## SrNiCu₂ (R3̄m)
SCAN results
conventional cell volume (hexagonal axes, Z = 3): 225.3 Å³
volume per atom: 18.77 Å³

## Ga4AlB3As8 (Pmm2)
DFT-r2SCAN results
conventional cell volume (16 atoms): 307.1 Å³
volume per atom: 19.20 Å³

## Zr₂Ta₃Al (Cmmm)
r2SCAN+rVV10 results
conventional cell volume: 227.7 Å³
number of formula units Z: 2

## BaLaFe₄O₇ (I4̄)
SevenNet-l3i5 (machine-learned potential) results
conventional cell volume: 398.6 Å³
number of atoms in the cell: 26
volume per atom: 15.33 Å³

## LaAlS₂ (Pmn2₁)
PET-OMat-S (machine-learned potential) results
conventional cell volume (8 atoms): 174.8 Å³

## In₄Ga (P1̄)
DFT-HSE06 results
conventional cell volume: 251.9 Å³
number of atoms in the cell: 10
volume per atom: 25.19 Å³

## Ta (Im-3m)
SCAN results
conventional cell volume (2 atoms): 35.24 Å³
volume per atom: 17.62 Å³

## zinc selenate (F4̄3m)
DFT-PBE results
conventional cell volume: 415.6 Å³
number of formula units Z: 4

## Hf4WSi5 (R-3m)
DFT-PBE results
conventional cell volume (hexagonal axes, 30 atoms): 554.2 Å³
volume per atom: 18.47 Å³

## Li₂BeSiTe₄ (C2)
SevenNet-0 (machine-learned potential) results
conventional cell volume: 444.1 Å³
number of formula units Z: 2

## Na₃AgS₂ (R3̄c)
DFT-HSE06 results
conventional cell volume (hexagonal axes): 845.6 Å³
number of formula units Z: 6
volume per atom: 23.49 Å³

## Sr₂CBi (I4̄2d)
r2SCAN+rVV10 results
conventional cell volume: 943.4 Å³
number of formula units Z: 8

## CaBi₂SnO₆ (R3)
DFT-r2SCAN results
conventional cell volume (hexagonal axes, 30 atoms): 445.3 Å³

## Pb₂ZrSnO₆ (R3)
DFT (LDA) results
conventional cell volume (hexagonal axes, Z = 3): 401.8 Å³
volume per atom: 13.39 Å³

## barium nickelate (Pnma)
r2SCAN+U results
conventional cell volume (Z = 4): 265.0 Å³

## CoAgGaSe₂S (P1)
PET-OMat-S (machine-learned potential) results
remark: not the ground state
conventional cell volume: 276.0 Å³
number of atoms in the cell: 12

## C3Si (P3m1)
DFT-r2SCAN results
conventional cell volume: 32.43 Å³
number of atoms in the cell: 4

## In₃As₂ (R3̄m)
DFT-HSE06 results
conventional cell volume (hexagonal axes): 364.9 Å³
number of formula units Z: 3
volume per atom: 24.32 Å³

## Hf₃MoCo₂Ge₃ (Amm2)
DFT-HSE06 results
conventional cell volume (Z = 2): 280.8 Å³
volume per atom: 15.60 Å³

## barium bismuthate (R3)
DFT-r2SCAN results
conventional cell volume (hexagonal axes): 545.1 Å³
number of atoms in the cell: 30

## GaCr₃HfSe₈ (R3m)
DFT-r2SCAN results
conventional cell volume (hexagonal axes, Z = 3): 881.0 Å³

## CuInNpSe₃ (Cmcm)
r2SCAN+rVV10 results
conventional cell volume: 605.3 Å³
number of formula units Z: 4
volume per atom: 25.22 Å³

## MgPb₄S₃Se₂ (I4/mmm)
DFT-r2SCAN results
conventional cell volume (20 atoms): 532.5 Å³

## Y₂PdSi₃ (Fmmm)
DFT-r2SCAN results
conventional cell volume: 934.6 Å³
number of atoms in the cell: 48